Computed values

r²SCAN+U predicts that CuF2 (Pbcn) has an energy above hull of 7 meV/atom and a density of 4.98 g/cm³. As measured, CuF2 (P21/c) has a density of 4.85 g/cm³.